First-principles data

| Formula | Symmetry | Method | Remark | Result |
|---|---|---|---|---|
| monoclinic SbBiTeSe₂ | Cm | rVV10 | - | volume of the unit cell 628.2 Å³; number of formula units Z 4; volume per atom 31.41 Å³ |
| orthorhombic Sc₂In₂AlN₅ | Imm2 | PBEsol | - | unit cell volume (20 atoms) 225.0 Å³ |
| monoclinic CsFeF₃ | C2/c | r²SCAN+U | - | unit cell volume (60 atoms) 980.4 Å³; volume per atom 16.34 Å³ |
| Ge3Sb4 | P63/m | PET-MAD-S 1.6 (machine-learned potential) | - | unit cell volume 476.3 Å³; number of formula units Z 2 |
| rhombohedral GaInO₃ | R3m | SCAN | - | cell volume (hexagonal axes) 181.2 Å³; number of formula units Z 3 |
| CsCl-type YZn | - | PBEsol | - | unit cell volume (2 atoms) 43.67 Å³ |
| SrPdZnAs2 | I-4m2 | PBEsol | - | unit cell volume (Z = 2) 199.7 Å³ |
| trigonal AlGa₂N₃ | P3m1 | LDA | - | cell volume 130.5 Å³; number of formula units Z 2 |
| tetragonal Ca₂ZnSnN | P4/mmm | TM | - | volume of the unit cell (5 atoms) 101.0 Å³ |
| monoclinic NbCdI₄ | C2/m | r²SCAN+D3(BJ) | - | unit cell volume (12 atoms) 403.9 Å³; volume per atom 33.66 Å³ |
| tetragonal Sc₃Ni₂Ag | P4/mmm | MACE-MPA-0 (machine-learned potential) | - | unit cell volume 104.3 Å³; number of formula units Z 1 |
| Sr4Ce3PuN8 | R-3m | r2SCAN | - | unit cell volume (hexagonal axes, 48 atoms) 816.0 Å³ |
| WMoIrRh | Pmmm | PBEsol | - | volume of the conventional unit cell (4 atoms) 57.94 Å³ |
| orthorhombic SrHfO₃ | Pnma | B3LYP | - | volume of the conventional unit cell (20 atoms) 279.4 Å³ |
| rhombohedral CaSiF₆ | R-3 | r2SCAN | doubtful: it relaxed to a cell whose proportions differ from the given one's by over 8% | unit cell volume (hexagonal axes, 24 atoms) 316.5 Å³; volume per atom 13.19 Å³ |
| Nb4V3Mn11 | P4/mmm | r2SCAN | - | cell volume V (18 atoms) 268.7 Å³; volume per atom 14.93 Å³ |